Calculated properties

Q: What does r2SCAN+rVV10 give for Rb$_2$AuSb (Cmcm)?
A: The energy above hull is 0.0 meV/atom, the cohesive energy is 2.64 eV/atom, the density is 5.56 g/cm³ and the formation energy with spin-orbit coupling is -0.568 eV/atom.